First-principles data

- Co2 Fe1 Sb1 in I4/mmm, no. 139: DFT (PBEsol) net moment 1.15 μB/atom
- InNb3O9 in P21: r2SCAN, of the electrons alone, at long wavelengths birefringence 0.052, refractive index 2.326
- Ag1 Ce1 N1 Se1 in P4/nmm, no. 129: r2SCAN+SOC valence spin splitting 0.00 meV, valence spin splitting coefficient α 0.00 eV Å, conduction spin splitting 0.00 meV, conduction spin splitting coefficient α 0.00 eV Å
- Cl1 Gd1 Mo1 O4 in C2/m, no. 12, (001) face, terminated by O over Mo, from the bulk band edges: r2SCAN meta-GGA surface ionization energy 8.22 eV
- Li1 O8 Ta3 in C2/c, no. 15: r2SCAN meta-GGA energy above hull 0.0 meV/atom, cohesive energy 7.05 eV/atom, density 8.18 g/cm³, formation energy with spin-orbit coupling -3.036 eV/atom
- I6 K2 Se1 in I4/m, no. 87: r2SCAN+rVV10 electron density of states mass 1.6 m_e, effective density of conduction states at 300 K 5e+19 per cm³, distance to the next conduction band 0.70 eV, hole mass 1.1 m_e, hole density of states mass 7.7 m_e, effective density of valence states at 300 K 5.3e+20 per cm³
- Ca2 Rh1 Sr1 Y1 in P4/mmm, no. 123: r2SCAN meta-GGA quadrupole coupling size (Ca) 4.69 MHz, highest NQR line (Ca) 1.00 MHz, field gradient Vzz (Y) -9.04 ×10²¹ V/m², field gradient's asymmetry (Y) 0.00, field gradient Vzz (Rh) 11.0 ×10²¹ V/m², field gradient's asymmetry (Rh) 0.00
- crystalline Os3Zr/zirconia, with 4.5 interfacial O atoms per nm²: r2SCAN with HSE06 band edges (remark: a learned potential made the glass; doubtful) hole barrier 3.598 eV